DFT results

When VMoPt12Pd2 (I4/mmm) is calculated with PBEsol, the longitudinal wave velocity of the polycrystalline aggregate is 4.692 km s⁻¹, the polycrystalline transverse sound velocity is 2.350 km s⁻¹ and the Debye temperature derived from elastic moduli is 319.9 K.
When Sr3GeS (Pm-3m) is calculated with MACE-MPA-0 (machine-learned potential), the longitudinal wave velocity of the polycrystalline aggregate is 3.529 km s⁻¹, the polycrystalline transverse sound velocity is 2.144 km s⁻¹ and the Debye temperature derived from elastic moduli is 214.1 K.